First-principles data

Task: estimate the PBEsol result for InPt5Ge (P4/mmm, tetragonal) (remark: without LO-TO splitting).
Answer: ω_max(Γ) 245 cm-1